DFT results

DFT (r2SCAN) gives PdCa2Na7 [Cmcm, orthorhombic] a total magnetic moment per atom of 0.0 μ_B/atom.

r2SCAN+rVV10 with HSE06 band edges predicts that selenium on the sulfur site (SeS) in ordered SiSe0.5S1.5 [Cm, monoclinic] (site 2a at 0.62 0 0.32) has a transition level ε(+/0) measured from the VBM of 0.19 eV and a transition level ε(+/0) measured down from the CBM of 3.30 eV.

DFT (LDA) gives ordered Cs0.5K0.5C (010) [Pnma, orthorhombic] (14.6 Å film) a computed smallest valence-to-conduction band gap at the same k-point of 2.518 eV.

r2SCAN+rVV10 predicts that the Ru(0001)/NiSi(111) interface (remark: this method failed its lab check) has a W_sep of 4.63 J/m^2, a W_adh (upper limit 2 × metal surface energy) of 4.63 J/m^2 and a Young's contact angle of 65 degrees.

PET-MAD-S 1.6 (machine-learned potential) gives Ga4InP4Sb [R3m, rhombohedral] (remark: without LO-TO splitting) a highest optical phonon frequency at Γ of 381 cm^-1.

DFT (r2SCAN) predicts that AgFrF4 [Immm, orthorhombic] has an effective electron mass in the b direction of 1.1 mₑ.

r2SCAN+rVV10 with HSE06 band edges gives interstitial germanium (Ge_i) in cristobalite-like germanium(IV) selenide [I-42d, tetragonal] (in the growth that favours it most) an energy of formation for net charge -2 with the electron chemical potential at the VBM of 5.53 eV.

r2SCAN shifted to the HSE06 gap predicts that MgZn2CrN4 [Pmn21] has a computed optical absorption onset relative to Eg of 0.41 eV, a direct absorption onset at α = 10 μm⁻¹ of 2.71 eV, a linear absorption coefficient (direct transitions, 589 nm) of 0.00 per μm and an ideal solar conversion efficiency of a 0.5 micron thick PV cell without phonon-assisted absorption of 8.0 %.

DFT (r2SCAN) predicts that SnY2CaO6 [R3, rhombohedral] (+4.5% biaxial strain in the (10-10) plane) has a lowest Γ-point phonon frequency excluding acoustic modes (imaginary reported as negative) of 132.7 cm^-1.

hybrid DFT (HSE06) predicts that a sulfur vacancy defect (VS) in SnInNaS4 [I-4, tetragonal] (remark: further charges may be stable) has a transition level ε(2+/0) measured from the VBM of 1.22 eV, a transition level ε(2+/0) measured down from the CBM of 1.96 eV, a transition level ε(0/2-) measured from the VBM of 3.00 eV and a transition level ε(0/2-) measured down from the CBM of 0.17 eV.

r2SCAN+rVV10 gives CdAg2SiTe4 (001) [I-42m, tetragonal] (a half-occupied layer of Ag termination above 2 Te, from the bulk band edges) a surface IP of 4.8 eV.

r2SCAN+rVV10 predicts that NbTiTe4 [P2/m, monoclinic] has an elastic constant C11 of 93.6 GPa, an elastic constant C12 of 22.9 GPa, an elastic constant C13 of 15.1 GPa, an elastic constant C22 of 97.6 GPa, an elastic constant C23 of 14.6 GPa and an elastic constant C33 of 35.7 GPa.

DFT (r2SCAN) gives Ni2Hf3Si4 [C2/m, monoclinic] a N_5d(EF) of Hf in states/(eV·Hf atom) of 0.56, a N_3d(EF) of Ni in states/(eV·Ni atom) of 0.26 and a N_3p(EF) of Si in states/(eV·Si atom) of 0.091.

r2SCAN+SOC gives CdPbO3 [Pnma, orthorhombic] (remark: The undoped crystal's own electrons and holes change the coefficient by 10 μV/K or more up to 10¹⁹ per cm³ at 300 K, up to 10²⁰ at 600 K and up to 10²¹ at 900 K, and the second set's often at heavier doping and lower temperature too. Those values, of which some even have their sign reversed, hang on the gap, and on giving electrons and holes the same relaxation time. r2SCAN usually makes a gap too narrow) an intrinsic Seebeck coefficient along the a axis at 300 K of -224 μV/K, an intrinsic Seebeck coefficient along the a axis at 600 K of -123 μV/K, an intrinsic Seebeck coefficient along the a axis at 900 K of -104 μV/K, an intrinsic Sbb(600 K) of -134 μV/K and an intrinsic Sbb(900 K) of -111 μV/K.

DFT (r2SCAN) predicts that Fe4PaP12 [Im-3, cubic] has an E_above_hull of 0.0 meV atom⁻¹, an energy of cohesion of 4.42 eV atom⁻¹, a mass density of 5.88 g/cm³ and a formation energy per atom including spin-orbit coupling of -0.555 eV atom⁻¹.

r2SCAN+rVV10 predicts that RbAgPtBr6 [P312] has an E_above_hull of 98 meV atom⁻¹, an energy of cohesion of 2.81 eV atom⁻¹, a mass density of 4.71 g/cm³ and a formation energy per atom including spin-orbit coupling of -0.698 eV atom⁻¹.